DFT results

We ran HSE06 on F on O's site next to a vacancy of Ti in anatase TiO2 [I41/amd] (remark: the host may rearrange around F_O–v_Ti(0)) and found that its metastable (0/−) charge transition level above the VBM is 1.92 eV and its metastable (0/−) charge transition level below the CBM is 1.72 eV. We ran r²SCAN on Mg2Pt5B [I4mm] and found that its number of electrons in occupied 5d states per Pt atom is 9.1, its occupied Pt 5d band center relative to the Fermi level is -3.43 eV, its number of electrons in occupied 2p states per B atom is 2.5 and its occupied B 2p band center relative to the Fermi level is -5.38 eV. We ran r2SCAN+rVV10 on a neutral O-site vacancy in hexagonal InGaO3 (O-rich) and found that its E_form is 4.78 eV. When Mg3Ni7As4 [#12] is calculated with r²SCAN, the volume-normalised absorption cross-section of a small spherical particle in water over 400–700 nm is 18 μm²/μm³ and the volume-normalised absorption cross-section of a small spherical particle in water over 700–1350 nm is 6.9 μm²/μm³. We ran r²SCAN on the (001) face of PbLaBi3Nb2O11Te [#12] and found that its surface energy γ is 0.56 J m⁻². When CsTmZnSe3 [Cmcm] is calculated with r2SCAN+rVV10, the m*_DOS (electrons) is 0.83 m0, the effective density of states in the conduction band at 300 K is 1.9e+19 per cm³, the energy separation between the two lowest conduction bands is 0.28 eV, the hole effective mass mp* is 0.64 m0, the DOS effective mass m*_DOS (holes) is 1.1 m0 and the Nv at 300 K is 3e+19 per cm³. When Ba2MnReO6 [#225] is calculated with r2SCAN+U, the D(EF) is 0.33 per eV per atom. When C22H24Cd2N6O14 [P-1] is calculated with r2SCAN+rVV10, the hole eff. mass (16° from a) is 12 m0 and the hole effective mass mh* at 14° to the [1−1−1] axis is 25 m0. When a Zn-site vacancy in CdZnTe2 [#8] (site 2a at 0.49 0 0.49) is calculated with r2SCAN+rVV10 with HSE06 band edges, the number of unpaired electrons (q = +2) is 0.00, the number of unpaired electrons (q = 0) is 0.00, the number of unpaired electrons (q = -1) is 1 and the number of unpaired electrons (q = -2) is 0.00. When Ta(SeO3)F3 [R-3] is calculated with vdW-DF-cx, the interlayer slip barrier per unit area is 0.70 meV/Å² and the energy barrier for interlayer sliding at the more resistant gap if two exist is 4.14 meV/Å². We ran r2SCAN+rVV10 with HSE06 band edges on a substitutional Mg impurity at the In site in CuPt-ordered In2AsP (site 3a at 0 0 0.5, in the growth that favours it most) and found that its midgap formation energy is 0.53 eV. We ran r²SCAN on Fe3CoB4 [Pm] and found that its principal component of the electric field gradient at the cobalt site is -2.43 ×10²¹ V/m², its Co quadrupolar asymmetry parameter ηQ is 0.80, its magnitude of CQ(Co) is 24.6 MHz and its highest nuclear quadrupole resonance frequency of cobalt is 4.92 MHz. When ScHfPd4Si2 [#38] is calculated with r²SCAN, the C11 is 312 GPa, the C12 is 142 GPa, the C13 is 82.3 GPa, the C22 is 215 GPa, the C23 is 149 GPa and the C33 is 256 GPa. When K2ThTeO6 [#225] is calculated with r²SCAN, the phonon cut-off frequency ν_max is 799 cm^-1, the mean vibrational frequency is 304 cm^-1, the θD (from mean phonon frequency) is 583 K, the largest gap in the vibrational density of states (VDOS) is 132 cm^-1, the zero-point vibrational energy (ZPVE) is 56.5 meV per atom and the constant-volume specific heat capacity at 298 K is 0.380 J/(g K). When SrFe2(P2O7)2 [#2] is calculated with r2SCAN+U, the average electron effective mass is 41.00 m0. When Zr4PdN2 [#63] is calculated with r²SCAN (remark: metallic, and in good metals electrons carry most of the heat), the bulk-to-shear modulus ratio is 1.89, the vl is 6.49 km s⁻¹, the transverse speed of sound is 3.61 km s⁻¹, the Debye-averaged speed of sound is 4.02 km s⁻¹, the ΘD is 478 K and the lower limit of lattice thermal conductivity is 1.2 W/mK. We ran r2SCAN+rVV10 on CaAg3Ge [#129] and found that its shear modulus of elasticity is 26 GPa and its modulus of elasticity is 69 GPa. We ran PBEsol on BaTiAs2 [#194] and found that its ΔEf is -0.91 eV per atom. We ran PBEsol on MgAg5 [#12] (remark: without LO-TO splitting) and found that its highest phonon wavenumber at q = 0 (without LO–TO splitting) is 229 cm^-1. We ran r²SCAN on YHf2Rh2 [#139] and found that its volume-normalised absorption cross-section of a small spherical particle in water over 400–700 nm is 15 μm²/μm³ and its volume-normalised absorption cross-section of a small spherical particle in water over 700–1350 nm is 5.9 μm²/μm³. We ran r²SCAN on Hf2ON2 [#1] and found that its number of electrons in occupied 5d states per Hf atom is 1.9, its VBM-referenced center of mass of the occupied Hf 5d partial DOS is -3.40 eV, its number of electrons in occupied 2p states per O atom is 5.0, its VBM-referenced center of mass of the occupied O 2p partial DOS is -4.18 eV, its number of electrons in occupied 2p states per N atom is 4.2 and its VBM-referenced center of mass of the occupied N 2p partial DOS is -2.25 eV. When Hf3Fe2Cu [P4/mmm] is calculated with r²SCAN, the V/N is 16.1 Å3/atom. When TiNb4Zn [#123] is calculated with r²SCAN, the 450 nm reflectance is 55 %, the 550 nm reflectance is 55 %, the 633 nm reflectance is 60 % and the 650 nm reflectance is 61 %. We ran r²SCAN on BaAuZn2Al [#107] and found that its average Bader volume of Ba is 25.9 Å³, its average Bader volume of Au is 30.4 Å³, its average Bader volume of Zn is 20.2 Å³ and its average Bader volume of Al is 16.3 Å³. When a substitutional F impurity at the O site in RbTiO(PO4) (RTP) [#33] (site 4a at 0.22 0.55 0.68) is calculated with r2SCAN with HSE06 band edges, the zero-phonon line energy E_ZPL for capture of a hole by the defect with charge 0 is 3.96 eV, the reorganization energy for hole capture by the q = 0 defect is 0.59 eV, the avg. phonon energy (h⁺ capture at q = 0) is 92 meV, the lower bound on the HR factor for hole capture at charge 0 is 6.5, the classical energy barrier for hole capture by multiphonon emission at charge 0 is 4.76 eV and the PL band maximum ħω_max for radiative capture of a VBM hole in charge state 0 is 3.36 eV. When cubic zinc monoselenide (at 2 GPa) is calculated with HSE06, the computed bandgap is 2.50 eV. Experiment gives ZnSe (sphalerite, F-43m) at ambient pressure a band gap of 2.58 eV (at Γ). We ran r2SCAN+U on langasite-type Ba3Co3(TeO6)(PO4)2 (at 300 K) and found that its lattice thermal conductivity (kL) is 1.5 W/mK, its isotopically pure lattice thermal conductivity is 1.5 W/mK, its lattice thermal conductivity at a grain size of 100 nm is 1.2 W/mK, its thermal diffusivity of the lattice is 0.71 mm²/s, its constant-volume heat capacity is 2.11 MJ/(m³ K) and its heat-capacity-weighted relative anharmonic linewidth (% of phonon frequency) is 4.4. When CsPdTe [C2/m] is calculated with r²SCAN, the closest atom–atom distance is 2.609 Å. When the (001) surface of Cu2V2O7 [P-1] (ending in half a plane of Cu over O, 2 O and V, from the bulk band edges) is calculated with r²SCAN, the surface electron affinity is 5.67 eV. We ran r2SCAN+U on ZnNi4O5 [#71] (at 600 K) and found that its lattice thermal conductivity (kL) is 10 W/mK, its isotopically pure lattice thermal conductivity is 10 W/mK, its lattice thermal conductivity at a grain size of 100 nm is 5.9 W/mK, its thermal diffusivity of the lattice is 2.4 mm²/s, its constant-volume heat capacity is 4.24 MJ/(m³ K) and its heat-capacity-weighted relative anharmonic linewidth (% of phonon frequency) is 5.1. When Cs2MnSnTe4 [#70] is calculated with r2SCAN+rVV10, the bulk modulus B0 is 14 GPa. We ran r²SCAN on Rb2CuBrF6 [#139] and found that its m*_DOS (electrons) is 4.6 m0, its effective density of states in the conduction band at 300 K is 2.5e+20 per cm³, its energy separation between the two lowest conduction bands is 2.50 eV, its hole effective mass mp* is 5.1 m0, its DOS effective mass m*_DOS (holes) is 15 m0 and its Nv at 300 K is 1.4e+21 per cm³.